Computed values

According to DFT (PBEsol), orthorhombic Pb$_{3}$Ni$_{2}$O$_{5}$ (No. 65) has a cell volume of 283.7 Å³, a number of formula units Z of 2 and a volume per atom of 14.19 Å³.
According to GFN1-xTB (tight binding), Ga5P2As2Sb (Cm) has a volume of the conventional unit cell of 484.2 Å³ and a number of formula units Z of 2.
According to DFT (r2SCAN), orthorhombic ZnRhF$_{7}$ (No. 74) has a volume of the conventional unit cell (Z = 4) of 523.8 Å³.
According to DFT (PBE), hexagonal InSc$_{3}$N$_{4}$ (No. 187) has a cell volume of 111.9 Å³ and a number of atoms in the cell of 8.
According to PET-OMAD-S (machine-learned potential), tetragonal Y$_{3}$PAs$_{2}$ (No. 139) has a conventional cell volume of 278.5 Å³ and a number of atoms in the cell of 12.
At the DFT (PBEsol) level, monoclinic Co$_{4}$Pd$_{3}$Mn$_{2}$ (No. 12) shows a cell volume V (Z = 2) of 226.1 Å³.
According to DFT (PBEsol), orthorhombic LaScAl$_{2}$O$_{6}$ (No. 44) has a cell volume (20 atoms) of 204.6 Å³.
At the DFT (r2SCAN) level, orthorhombic K$_{4}$Au$_{4}$Se$_{2}$TeS (No. 44) shows a unit cell volume of 737.4 Å³, a number of formula units Z of 2 and a volume per atom of 30.73 Å³.